Calculated properties

Q: What does SevenNet-l3i5 (machine-learned potential) give for PtLiGe2 [Pnnm]?
A: The unit cell volume is 130.2 Å³, the number of atoms in the cell is 8 and the volume per atom is 16.28 Å³.

Task: estimate the r²SCAN result for Y5Nb2O12 [P-1].
Answer: volume of the conventional unit cell (Z = 2) 510.0 Å³

Task: estimate the r2SCAN+rVV10 result for Ag2CdBr5 [Cmcm].
Answer: unit cell volume 949.8 Å³ and number of formula units Z 4

Q: What does r2SCAN+rVV10 give for AlY2Te [No. 63]?
A: The cell volume is 432.2 Å³, the number of atoms in the cell is 16 and the volume per atom is 27.01 Å³.

Task: estimate the r²SCAN result for HfGeO4 [No. 88].
Answer: unit cell volume (24 atoms) 247.7 Å³ and volume per atom 10.32 Å³

Task: estimate the HSEsol result for AuAg2Hf [No. 139].
Answer: cell volume V (Z = 2) 140.1 Å³

Task: estimate the PET-MAD-S 1.6 (machine-learned potential) result for Mo2N [No. 136].
Answer: volume of the unit cell (Z = 2) 73.79 Å³

Q: What does r²SCAN give for ZrTi2Co2 [Cmc21]?
A: The unit cell volume is 312.0 Å³ and the number of formula units Z is 4.